At the r2SCAN level, cesium sodium tin fluoride (CsNaSnF6) (space group Pbcn) shows a cell volume (72 atoms) of 1237 Å³ and a volume per atom of 17.18 Å³.
At the r2SCAN level, niobium tungsten molybdenum boride (NbW2MoB4) (space group Amm2) shows a cell volume of 169.1 Å³, a number of atoms in the cell of 16 and a volume per atom of 10.57 Å³.
According to r2SCAN+rVV10, NiAsS3 (space group C2/m) has a cell volume (20 atoms) of 386.8 Å³.
According to r2SCAN, the Hf-Co-Sn compound HfCo4Sn (space group F-43m) has a cell volume (24 atoms) of 329.8 Å³ and a volume per atom of 13.74 Å³.